{"formula": "C12H14N2O8S2", "sg": "P21/c, no. 14", "xc": "r²SCAN+rVV10", "modulus of the sulfur nuclear quadrupole coupling e²Qq/h [MHz]": 13.0, "highest zero-field quadrupole resonance frequency of the S nuclei [MHz]": 6.52}
{"formula": "Ga3Pt2RuSc3", "sg": "P-62m, no. 189", "xc": "r²SCAN", "modulus of the ruthenium nuclear quadrupole coupling e²Qq/h [MHz]": 114, "highest zero-field quadrupole resonance frequency of the Ru nuclei [MHz]": 34.3, "electric field gradient V_zz at Ga [×10²¹ V/m²]": 5.01, "asymmetry parameter of the electric field gradient at Ga": 0.43, "modulus of the gallium nuclear quadrupole coupling e²Qq/h [MHz]": 20.7, "highest zero-field quadrupole resonance frequency of the Ga nuclei [MHz]": 10.7}
{"formula": "Ba2InNbO6", "sg": "P4/mmm, no. 123", "xc": "r²SCAN", "modulus of the indium nuclear quadrupole coupling e²Qq/h [MHz]": 352, "highest zero-field quadrupole resonance frequency of the In nuclei [MHz]": 58.6, "electric field gradient V_zz at Nb [×10²¹ V/m²]": -19.3, "asymmetry parameter of the electric field gradient at Nb": 0.00, "modulus of the niobium nuclear quadrupole coupling e²Qq/h [MHz]": 149, "highest zero-field quadrupole resonance frequency of the Nb nuclei [MHz]": 24.8}
{"formula": "InRu2Sn", "sg": "P4/mmm, no. 123", "xc": "r²SCAN", "modulus of the indium nuclear quadrupole coupling e²Qq/h [MHz]": 31.8, "highest zero-field quadrupole resonance frequency of the In nuclei [MHz]": 5.30, "electric field gradient V_zz at Sn [×10²¹ V/m²]": -1.85, "asymmetry parameter of the electric field gradient at Sn": 0.00}
{"formula": "Cu2GaLa2", "sg": "Immm, no. 71", "xc": "r²SCAN", "modulus of the copper nuclear quadrupole coupling e²Qq/h [MHz]": 27.0, "highest zero-field quadrupole resonance frequency of the Cu nuclei [MHz]": 13.5, "electric field gradient V_zz at Ga [×10²¹ V/m²]": 0.50, "asymmetry parameter of the electric field gradient at Ga": 0.62, "modulus of the gallium nuclear quadrupole coupling e²Qq/h [MHz]": 2.05, "highest zero-field quadrupole resonance frequency of the Ga nuclei [MHz]": 1.09}
{"formula": "AcBaInS4", "sg": "P21/m, no. 11", "xc": "r²SCAN+rVV10", "modulus of the indium nuclear quadrupole coupling e²Qq/h [MHz]": 87.2, "highest zero-field quadrupole resonance frequency of the In nuclei [MHz]": 14.4, "electric field gradient V_zz at Ac [×10²¹ V/m²]": -22.9, "asymmetry parameter of the electric field gradient at Ac": 0.96}
{"formula": "As3La2Rh4Zn", "sg": "P-4m2, no. 115", "xc": "r²SCAN", "modulus of the zinc nuclear quadrupole coupling e²Qq/h [MHz]": 4.52, "highest zero-field quadrupole resonance frequency of the Zn nuclei [MHz]": 1.36}
{"formula": "NiPdRuTa", "sg": "Pmmm, no. 47", "xc": "r²SCAN", "modulus of the nickel nuclear quadrupole coupling e²Qq/h [MHz]": 7.62, "highest zero-field quadrupole resonance frequency of the Ni nuclei [MHz]": 3.83, "electric field gradient V_zz at Ru [×10²¹ V/m²]": -6.66, "asymmetry parameter of the electric field gradient at Ru": 0.30, "modulus of the ruthenium nuclear quadrupole coupling e²Qq/h [MHz]": 74.1, "highest zero-field quadrupole resonance frequency of the Ru nuclei [MHz]": 21.8}